r2SCAN run on Ni3CoSe2S2 (No. 35) finished: ⟨V_Bader⟩(Ni) = 12.3 Å³, ⟨V_Bader⟩(Co) = 10.4 Å³, ⟨V_Bader⟩(Se) = 24.6 Å³, ⟨V_Bader⟩(S) = 21.8 Å³
r2SCAN run on LaNi2In (No. 51) finished: ⟨V_Bader⟩(La) = 22.3 Å³, ⟨V_Bader⟩(Ni) = 14.5 Å³, ⟨V_Bader⟩(In) = 26.0 Å³
r2SCAN run on SrFeAl9 (No. 194) finished: ⟨V_Bader⟩(Sr) = 19.3 Å³, ⟨V_Bader⟩(Fe) = 33.9 Å³, ⟨V_Bader⟩(Al) = 16.0 Å³
r2SCAN run on Mg3Pt2Ga3 (No. 63) finished: ⟨V_Bader⟩(Mg) = 6.5 Å³, ⟨V_Bader⟩(Pt) = 30.7 Å³, ⟨V_Bader⟩(Ga) = 20.6 Å³
r2SCAN run on Zr2TiAuN (P4/mmm) finished: ⟨V_Bader⟩(Zr) = 14.1 Å³, ⟨V_Bader⟩(Ti) = 11.8 Å³, ⟨V_Bader⟩(Au) = 30.2 Å³, ⟨V_Bader⟩(N) = 11.9 Å³
r2SCAN+rVV10 run on Rb3LuP2S8 (P21) finished: ⟨V_Bader⟩(Rb) = 27.5 Å³, ⟨V_Bader⟩(Lu) = 14.1 Å³, ⟨V_Bader⟩(P) = 9.8 Å³, ⟨V_Bader⟩(S) = 30.7 Å³
r2SCAN run on Cr2ZnN (R3m) finished: ⟨V_Bader⟩(Cr) = 10.7 Å³, ⟨V_Bader⟩(Zn) = 15.4 Å³, ⟨V_Bader⟩(N) = 9.3 Å³
r2SCAN run on Rb2B4O7 (No. 2) finished: ⟨V_Bader⟩(Rb) = 25.9 Å³, ⟨V_Bader⟩(B) = 1.4 Å³, ⟨V_Bader⟩(O) = 15.2 Å³